Computed values

CHGNet 0.3.0 (machine-learned potential) predicts that Cu4ZnCdGe2S2Se6 [Cm] has a volume of the unit cell (32 atoms) of 714.2 Å³.

LDA predicts that CuAl2AsTe2 [I-4m2] has a unit-cell volume of 300.7 Å³, a number of formula units Z of 2 and a volume per atom of 25.06 Å³.

r2SCAN predicts that LiSrNbS4 [I-4] has a unit cell volume of 350.0 Å³, a number of formula units Z of 2 and a volume per atom of 25.00 Å³.

PET-OMat-S (machine-learned potential) gives Ti4In [Immm] a volume of the unit cell of 182.3 Å³ and a number of formula units Z of 2.

r²SCAN+rVV10 predicts that Cs3Ca2Br7 [I4/mmm] has a cell volume V (Z = 2) of 923.0 Å³ and a volume per atom of 38.46 Å³.

r²SCAN+rVV10 predicts that Sb2Te2S [R-3m] has a unit cell volume (hexagonal axes, Z = 3) of 449.5 Å³.

PET-MAD-S 1.6+D3(BJ) (machine-learned potential) gives GaAl2P3 [Cc] a unit cell volume (24 atoms) of 483.2 Å³ and a volume per atom of 20.13 Å³.

HSE12 gives CdPb2Sn2Te5 [Imm2] a conventional cell volume (Z = 2) of 644.8 Å³.

r2SCAN predicts that Y2MnGa6 [Fm-3m] has a conventional cell volume of 663.5 Å³, a number of atoms in the cell of 36 and a volume per atom of 18.43 Å³.

PBEsol predicts that Li2WO4·H2O [P1] has a cell volume of 121.8 Å³, a number of formula units Z of 1 and a volume per atom of 12.18 Å³.

PET-OMat-S (machine-learned potential) gives Fe2Pt2Ni3 [I4/mmm] a volume of the conventional unit cell of 176.7 Å³ and a number of atoms in the cell of 14.

MS0 predicts that TaGa [Cmcm] has a volume of the conventional unit cell (8 atoms) of 127.2 Å³ and a volume per atom of 15.90 Å³.

r²SCAN+U+rVV10 predicts that iridium diphosphide [P21/c] has a unit cell volume (Z = 4) of 182.0 Å³.

vdW-DF-C09 predicts that CsCl-type YAl has a volume of the conventional unit cell of 45.49 Å³, a number of formula units Z of 1 and a volume per atom of 22.75 Å³.

HSE06+D3(BJ) predicts that TaMoSe3Te [P3m1] has a unit cell volume (6 atoms) of 123.7 Å³.

r²SCAN+U gives Ca2FeO4 [P31m] a conventional cell volume of 245.1 Å³, a number of formula units Z of 3 and a volume per atom of 11.67 Å³.

vdW-DF2 predicts that YCuOTe [P4/nmm] has a unit-cell volume (Z = 2) of 164.6 Å³ and a volume per atom of 20.57 Å³.

r2SCAN gives FeAl2TiN4 [P3m1] a unit-cell volume (32 atoms) of 329.6 Å³.

HSEsol predicts that Zr2Ta2CN [P2/m] has a unit-cell volume of 87.94 Å³ and a number of formula units Z of 1.

r2SCAN gives YMoO3 [Pnma] (remark: not the ground state) a unit cell volume of 245.8 Å³ and a number of atoms in the cell of 20.

r2SCAN gives chalcopyrite copper indium sulfide [I-42d] a unit cell volume (Z = 4) of 339.4 Å³.

r2SCAN predicts that AlSn2NbO6 [Amm2] has a volume of the conventional unit cell (Z = 2) of 251.3 Å³.

PBEsol predicts that CaZn2Bi2 [P-3m1] has a unit cell volume of 133.4 Å³, a number of formula units Z of 1 and a volume per atom of 26.68 Å³.

r2SCAN predicts that MgZr2N3 [I4/mmm] has a unit cell volume (Z = 2) of 139.0 Å³.